Co₂Fe₃Zr (space group Imm2) / DFT-PBEsol / volume of the conventional unit cell 149.5 Å³ / number of formula units Z 2
cubic InN / DFT-r2SCAN / volume of the conventional unit cell 124.9 Å³ / number of formula units Z 4 / volume per atom 15.62 Å³
Ta₅TiC₃ (space group R3) / r²SCAN+SOC / volume of the conventional unit cell (hexagonal axes) 368.6 Å³ / number of formula units Z 3
CaSbNO₂ (space group I4/mcm) / GAM / volume of the conventional unit cell 249.7 Å³ / number of atoms in the cell 20 / volume per atom 12.48 Å³
ZrSc₂Sb₂Te (space group P6₃/mmc) / DFT-r2SCAN / volume of the conventional unit cell 303.8 Å³ / number of atoms in the cell 12
USb2O6 (space group C2/m) / r²SCAN+D4 / volume of the conventional unit cell (18 atoms) 267.7 Å³ / volume per atom 14.87 Å³
tetragonal FeTe (space group P4/nmm) / AM05 / volume of the conventional unit cell (Z = 2) 87.28 Å³
LaSbSiO₆ (space group P6₃22) / DFT-r2SCAN / volume of the conventional unit cell 227.0 Å³ / number of atoms in the cell 18